{"compound": "tetragonal Mn₃WV₂", "space_group": "P4/mmm, #123", "method": "r²SCAN", "ε″ (interband, 0.5 eV)": 59, "ε″ (interband, 0.75 eV)": 39, "ε″ (interband, 1 eV)": 33, "ε″ (interband, 1.25 eV)": 28, "ε″ (interband, 1.5 eV)": 22, "ε″ (interband, 2 eV)": 18}
{"compound": "monoclinic Zr₂Sb", "space_group": "C2/m, #12", "method": "r²SCAN", "ε″ (interband, 3 eV)": 12, "ε″ (interband, 5 eV)": 9.3}
{"compound": "Pd2CuSi4", "space_group": "R-3m", "method": "r²SCAN", "ε″ (interband, 3 eV)": 14, "ε″ (interband, 5 eV)": 7.6}
{"compound": "LaAu2GeSi", "space_group": "I4mm", "method": "r²SCAN", "ε″ (interband, 3 eV)": 15, "ε″ (interband, 5 eV)": 7.3}
{"compound": "cubic AgRuY₂", "space_group": "Fm3̄m, #225", "method": "r²SCAN", "ε″ (interband, 3 eV)": 9.2, "ε″ (interband, 5 eV)": 8.2}
{"compound": "monoclinic Y₆SbAs₂S₃", "space_group": "C2/m, #12", "method": "r²SCAN", "ε″ (interband, 3 eV)": 6.9, "ε″ (interband, 5 eV)": 7.2}
{"compound": "tetragonal Al₂Ir₂Sc", "space_group": "P4/mbm, #127", "method": "r²SCAN", "ε″ (interband, 3 eV)": 8.4, "ε″ (interband, 5 eV)": 9.0}
{"compound": "cubic InLa₃B", "space_group": "Pm3̄m, #221", "method": "r²SCAN", "ε″ (interband, 0.5 eV)": 43, "ε″ (interband, 0.75 eV)": 38, "ε″ (interband, 1 eV)": 27, "ε″ (interband, 1.25 eV)": 21, "ε″ (interband, 1.5 eV)": 21, "ε″ (interband, 2 eV)": 19}
{"compound": "YRh2B", "space_group": "P6222", "method": "r²SCAN", "ε″ (interband, 3 eV)": 15, "ε″ (interband, 5 eV)": 7.5}
{"compound": "La3PdC", "space_group": "C2/m", "method": "r²SCAN", "ε″ (interband, 0.5 eV)": 51, "ε″ (interband, 0.75 eV)": 34, "ε″ (interband, 1 eV)": 27, "ε″ (interband, 1.25 eV)": 23, "ε″ (interband, 1.5 eV)": 19, "ε″ (interband, 2 eV)": 16}
{"compound": "monoclinic Al₄Cu₂Y₃", "space_group": "C2/m, #12", "method": "r²SCAN", "ε″ (interband, 3 eV)": 12, "ε″ (interband, 5 eV)": 8.2}
{"compound": "Nb14SnSb", "space_group": "Cmmm", "method": "r²SCAN", "ε″ (interband, 3 eV)": 18, "ε″ (interband, 5 eV)": 14}
{"compound": "Zr2CuN", "space_group": "Cmcm", "method": "r²SCAN", "ε″ (interband, 3 eV)": 10, "ε″ (interband, 5 eV)": 8.5}
{"compound": "ZrPdIn", "space_group": "P63/mmc", "method": "r²SCAN", "ε″ (interband, 3 eV)": 11, "ε″ (interband, 5 eV)": 8.3}
{"compound": "monoclinic GaTi₃C", "space_group": "P2/m, #10", "method": "r²SCAN", "ε″ (interband, 3 eV)": 15, "ε″ (interband, 5 eV)": 11}
{"compound": "trigonal CuCoHf₂Ge₂", "space_group": "P3m1, #156", "method": "r²SCAN", "ε″ (interband, 0.5 eV)": 0.29, "ε″ (interband, 0.75 eV)": 5.9, "ε″ (interband, 1 eV)": 31, "ε″ (interband, 1.25 eV)": 24, "ε″ (interband, 1.5 eV)": 21, "ε″ (interband, 2 eV)": 23}